Within OFR2, Co4ZnSi3 in R3 is found to have a density of states within about 0.2 eV of the Fermi level of 0.308 states/eV per atom, a spin polarisation near the Fermi level of -12.82 % and a largest spin moment on one atom of 0.595 μB.
AuZn₅ in P6̄2m, no. 189 (pressurized to 7.5 GPa) was studied in DFT-LDA, where its volume equals 13 Å³ per atom.
Within MACE-MPA-0 (machine-learned potential), SrCaZn₂Si₂ in P3̄m1, no. 164 is found to have a lowest optical phonon at the zone centre (negative if imaginary) of 85.95 cm⁻¹.
Within HSE06+D3, C₄H₄S₂ in P2₁, no. 4 is found to have a volume of 15 Å³ per atom.
Within HSE06 hybrid DFT, the La₃Co(001) surface in Pnma, no. 62 (13.0 Å slab) (remark: doubtful: it includes the strain energy of another functional's geometry) is found to have a surface energy of 0.9 J/m².
Ba₄SrBi₃O₁₂ in C2/m, no. 12 was studied in r2SCAN meta-GGA, where its wavelength (dip in reflectance) equals 460 nm and its reflectance (dip in reflectance) equals 13 %.
Y₅AgZn₄ in P4/mmm, no. 123 was studied in r2SCAN meta-GGA, where its shear modulus equals 35.5 GPa, its Young's modulus equals 90.4 GPa, its Poisson ratio equals 0.27, its density equals 5.91 g/cm³, its hydrostatic bulk modulus equals 66.7 GPa and its universal anisotropy index equals 0.41.
YGe3 in Cmcm was studied in GGA-PBEsol, where its volume equals 20 Å³ per atom.